DFT results

Crystal; Symmetry; observed; Functional; Result
RaYb2F8; No. 12; -; hybrid DFT (HSE06); calculated least direct gap 6.42 eV
LiMg3Ga3Te8; No. 7; -; hybrid DFT (HSE06); "calculated least direct gap 2.45 eV; calculated band gap with spin-orbit coupling 2.09 eV"
NaW2SbO8; P1; -; hybrid DFT (HSE06); "calculated least direct gap 4.16 eV; calculated band gap with spin-orbit coupling 3.81 eV"
Li2MnCl4; No. 74; -; hybrid DFT (HSE06); calculated least direct gap 5.19 eV
K4(H3PO4)(HSO4)2(SO4); No. 1; -; hybrid DFT (HSE06); "calculated least direct gap 7.35 eV; calculated band gap with spin-orbit coupling 7.33 eV"
Li2Ce2O2TeSe; No. 99; -; DFT (r2SCAN); "calculated least direct gap 0.55 eV; calculated band gap with spin-orbit coupling 0.52 eV"
Na3As; No. 225; -; hybrid DFT (HSE06); "calculated least direct gap 0.87 eV; calculated band gap with spin-orbit coupling 0.80 eV"
C6H4O2NBr; No. 2; -; hybrid DFT (HSE06); "calculated least direct gap 3.42 eV; calculated band gap with spin-orbit coupling 3.31 eV"
Zn4Te3S; No. 215; -; hybrid DFT (HSE06); calculated least direct gap 2.02 eV
Sc2V2O7; No. 227; -; hybrid DFT (HSE06); calculated least direct gap 2.69 eV
Bi2Ti2O7; No. 9; Bi2Ti2O7 (pyrochlore, Fd-3m): band gap 2.8 eV (approximate); DFT (r2SCAN); "calculated least direct gap 2.89 eV; calculated band gap with spin-orbit coupling 2.74 eV"
CaMn2(PO4)2; No. 15; -; hybrid DFT (HSE06); calculated least direct gap 5.03 eV
Na4Sn3S8; C2/c; -; hybrid DFT (HSE06); "calculated least direct gap 2.85 eV; calculated band gap with spin-orbit coupling 2.76 eV"
fcc Ar; No. 225; band gap 14.19 eV (fcc), band gap 14.2 eV (fcc); hybrid DFT (HSE06); "calculated least direct gap 10.41 eV; calculated band gap with spin-orbit coupling 10.35 eV"
CsAuC2; No. 123; -; hybrid DFT (HSE06); "calculated least direct gap 2.78 eV; calculated band gap with spin-orbit coupling 2.44 eV; calculated least direct gap with spin-orbit coupling 2.48 eV"
Fe2(C2O4)(HPO4)2·4H2O; No. 14; -; hybrid DFT (HSE06); calculated least direct gap 4.11 eV